1. tetragonal SnAu₂La₅ (I4/mcm), 119Sn Mössbauer effect: r2SCAN Sn isomer shift δ (vs. CaSnO₃ or SnO₂) 1.80 mm/s, quadrupole splitting (QS) at the Sn site 0.46 mm/s, principal EFG component V_zz at the Sn site -5.49 ×10²¹ V/m², EFG asymmetry (Sn) 0.00
2. monoclinic C₄H₁₀SeSn (P2₁/c), 119Sn Mössbauer effect: r²SCAN+rVV10 Sn isomer shift δ (vs. CaSnO₃ or SnO₂) 1.27 mm/s, quadrupole splitting (QS) at the Sn site -0.59 mm/s, principal EFG component V_zz at the Sn site 6.41 ×10²¹ V/m², EFG asymmetry (Sn) 0.84
3. ScSnTe3 (P21/m), 119Sn Mössbauer spectrum: r²SCAN+rVV10 Sn isomer shift δ (vs. CaSnO₃ or SnO₂) 2.72 mm/s, quadrupole splitting (QS) at the Sn site -0.32 mm/s, principal EFG component V_zz at the Sn site 3.86 ×10²¹ V/m², EFG asymmetry (Sn) 0.06
4. tetragonal SnYSe (I4/mmm), 119Sn Mössbauer effect: r²SCAN+rVV10 Sn isomer shift δ (vs. CaSnO₃ or SnO₂) 2.06 mm/s, quadrupole splitting (QS) at the Sn site 1.46 mm/s, principal EFG component V_zz at the Sn site -17.2 ×10²¹ V/m², EFG asymmetry (Sn) 0.39
5. ZnSn(SO4)3 (R3c), 119Sn Mössbauer spectrum: r2SCAN Sn isomer shift δ (vs. CaSnO₃ or SnO₂) -0.29 mm/s, quadrupole splitting (QS) at the Sn site -0.06 mm/s, principal EFG component V_zz at the Sn site 0.77 ×10²¹ V/m², EFG asymmetry (Sn) 0.00
6. Fe2SnBr8 (C2/m), 119Sn Mössbauer spectrum: r²SCAN+rVV10 Sn isomer shift δ (vs. CaSnO₃ or SnO₂) 3.98 mm/s, quadrupole splitting (QS) at the Sn site 0.20 mm/s, principal EFG component V_zz at the Sn site -2.24 ×10²¹ V/m², EFG asymmetry (Sn) 0.77
7. orthorhombic SnTl₂Te₃ (Pnma), 119Sn Mössbauer effect: r²SCAN+rVV10 Sn isomer shift δ (vs. CaSnO₃ or SnO₂) 1.95 mm/s, quadrupole splitting (QS) at the Sn site -0.50 mm/s, principal EFG component V_zz at the Sn site 6.04 ×10²¹ V/m², EFG asymmetry (Sn) 0.22
8. Cu2FeSnS4 (P-42m), 119Sn Mössbauer spectrum: r2SCAN Sn isomer shift δ (vs. CaSnO₃ or SnO₂) 1.79 mm/s, quadrupole splitting (QS) at the Sn site -0.10 mm/s, EFG asymmetry (Sn) 0.00
9. monoclinic Sn₂Zn₂As₃P (C2), 119Sn Mössbauer effect: r²SCAN+rVV10 Sn isomer shift δ (vs. CaSnO₃ or SnO₂) 1.75 mm/s, quadrupole splitting (QS) at the Sn site 0.07 mm/s, principal EFG component V_zz at the Sn site -0.86 ×10²¹ V/m², EFG asymmetry (Sn) 0.10
10. orthorhombic SnNi₁₂B₅ (Immm), 119Sn Mössbauer effect: r2SCAN Sn isomer shift δ (vs. CaSnO₃ or SnO₂) 1.33 mm/s, quadrupole splitting (QS) at the Sn site 0.66 mm/s, principal EFG component V_zz at the Sn site -7.00 ×10²¹ V/m², EFG asymmetry (Sn) 0.96
11. Ni5Pt6Sn (Immm), 119Sn Mössbauer spectrum: r2SCAN Sn isomer shift δ (vs. CaSnO₃ or SnO₂) 1.23 mm/s, quadrupole splitting (QS) at the Sn site -0.32 mm/s, principal EFG component V_zz at the Sn site 3.52 ×10²¹ V/m², EFG asymmetry (Sn) 0.80
12. monoclinic SnAg₂TeO₆ (C2/m), 119Sn Mössbauer effect: r2SCAN Sn isomer shift δ (vs. CaSnO₃ or SnO₂) 0.07 mm/s, quadrupole splitting (QS) at the Sn site 0.06 mm/s, principal EFG component V_zz at the Sn site -0.70 ×10²¹ V/m², EFG asymmetry (Sn) 0.81